DFT results

r²SCAN predicts that Sr3YIr8 (space group P-4m2) has a ρλ figure of merit of 26.6 10⁻¹⁶ Ω m², a minimum ρλ over the transport axes of 25.7 10⁻¹⁶ Ω m², a product of bulk resistivity and mean free path along the least favourable axis of 28.8 10⁻¹⁶ Ω m² and a net transport spin polarization along the majority-spin direction of 0.00 %.